Calculated properties

Formula & Symmetry & Method & Remark & Longitudinal sound velocity [km s⁻¹] & Transverse speed of sound [km s⁻¹] & v$_{m}$ [km s⁻¹] & Debye temperature [K] & Lower limit of lattice thermal conductivity [W/(m·K)] \\
\hline
Sr$_{2}$Cu$_{4}$GeP$_{3}$ & P$\bar{4}$m2 & DFT-r2SCAN & metallic, and in good metals electrons carry most of the heat & 5.09 & 2.77 & 3.09 & 357 & 0.89 \\